| Formula | Symmetry | Case | Theory | Remark | Result |
|---|---|---|---|---|---|
| cubic Re₂CoGa | F-43m | - | DFT (r2SCAN) | - | enthalpy of formation 0.06 eV per atom |
| MgTiTeO6 | P-31c | - | DFT (r2SCAN) | - | single-crystal elastic constant C11 290 GPa; single-crystal elastic constant C12 133 GPa; single-crystal elastic constant C13 60.8 GPa; single-crystal elastic constant C33 162 GPa; single-crystal elastic constant C44 54.3 GPa; single-crystal elastic constant C15 -5.6 GPa |
| trigonal BaAgAlF₆ | P312 | - | DFT (r2SCAN) | - | in-plane (ab) hole effective mass 30 m₀ |
| LuIr₂ (110)/AlN (11-20) junction | - | - | r2SCAN+rVV10 | - | closest atomic contact across the interface 2.15 Å; interface dipole potential 0.34 eV |
| monoclinic MoO₂ (100)/Ba₃MgNb₂O₉ (0001) interface | - | - | r2SCAN+rVV10 with HSE06 band edges | this method failed a lab check: a barrier's change between two metals on one substrate | n-type SBH 2.16 eV; p-type SBH 2.10 eV |
| tetragonal Sc₃Au₅ | P4/mmm | - | DFT (r2SCAN) | - | nearest-neighbour bond length d(Sc–Au) 2.84 Å; NN Au–Au separation 2.87 Å |
| Ge/InAlAs (In fraction 0.0625), (110) orientation, at the in-plane lattice constant of Ge | - | - | HSE06 + spin-orbit coupling | - | valence-band edge of the first layer above that of the second layer 1.157 eV; calculated Eg(first layer) 0.716 eV; calculated Eg(second layer) 1.895 eV |
| tetragonal MnTaMoO₆ | P4₂nm | - | r2SCAN+U | - | root mean square atomic displacement (O, ∥ c, 298 K) 0.074 Å; rms displacement of O perpendicular to c at 298 K 0.079 Å |
| Sr2PAt | R-3m | - | r2SCAN+rVV10 | - | n-type DOS effective mass 1.1 m₀; effective DOS Nc (T = 300 K) 2.9e+19 cm⁻³; energy offset of the second conduction band from the first 1.17 eV; effective mass of holes 2.9 m₀; density-of-states mass md* for holes 4.9 m₀; effective density of states in the valence band at room temperature 2.7e+20 cm⁻³ |
| SrInAs | Pnma | - | r2SCAN + spin-orbit coupling | The undoped crystal's own electrons and holes change the coefficient by 10 μV/K or more up to 10²⁰ per cm³ at 300 K, up to 10²⁰ at 600 K and up to 10²⁰ at 900 K, and the second set's often at heavier doping and lower temperature too. Those values, of which some even have their sign reversed, hang on the overlap, and on giving electrons and holes the same relaxation time. r2SCAN can close a real gap. HSE06 gives these bands no gap | σ/τ at zero doping and T = 300 K 35 ×10¹⁸ per Ω m s; σ/τ at zero doping and T = 600 K 40 ×10¹⁸ per Ω m s; σ/τ at zero doping and T = 900 K 46 ×10¹⁸ per Ω m s |
| La3Ta2N6 | I4/mmm | - | DFT (r2SCAN) | - | reflectance at 450 nm 27 %; reflectance at 550 nm 28 %; reflectance at 633 nm 23 %; reflectance at 650 nm 23 % |
| InAl4P2Sb3 | Cm | - | DFT (r2SCAN) | - | cell volume per atom 26.4 Å³/atom |
| monoclinic C₁₄H₂₀FNOS | P2₁ | - | r2SCAN+rVV10 | - | B/G ratio 2.17; speed of sound (longitudinal) 3.62 km/s; transverse sound velocity 1.93 km/s; average speed of sound 2.16 km/s; θD 312 K; minimum lattice thermal conductivity κ_min 0.98 W/m·K |
| orthorhombic Sr₂BeP₂ | Cmc2₁ | - | PET-OMAD-S (machine-learned potential) | - | bulk modulus 47 GPa |
| Ba2Cu2SeSF2 | P4mm | - | DFT (r2SCAN) | - | root mean square atomic displacement (Ba, ∥ c, 298 K) 0.100 Å; rms displacement of Ba perpendicular to c at 298 K 0.092 Å; root mean square atomic displacement (Cu, ∥ c, 298 K) 0.131 Å; rms displacement of Cu perpendicular to c at 298 K 0.186 Å; root mean square atomic displacement (Se, ∥ c, 298 K) 0.117 Å; rms displacement of Se perpendicular to c at 298 K 0.099 Å |
| NiAs-type MgTe | P6₃/mmc | (11-20) surface plane, 8.4 Å film | DFT (r2SCAN) | - | surface ionization energy 6.05 eV |